Simulation summary

NiCoF6 (R-3, No. 148), start: HSE06 by G0W0 from HSE06 -> Eg (G0W0/HSE06) 2.92 eV, minimum spin-conserving direct band gap (HSE06+G0W0) 2.97 eV, spin splitting of the conduction band edge (HSE06+G0W0) 0.52 eV, valence band edge spin splitting (HSE06+G0W0) 0.66 eV
MnO (F-43m), start: HSE06 by G0W0 from HSE06 -> Eg (G0W0/HSE06) 2.50 eV, minimum spin-conserving direct band gap (HSE06+G0W0) 2.53 eV, spin splitting of the conduction band edge (HSE06+G0W0) 0.00 eV, valence band edge spin splitting (HSE06+G0W0) 0.00 eV; vs experimental value: MnO (Fm-3m): band gap = 3.6 eV (298 K)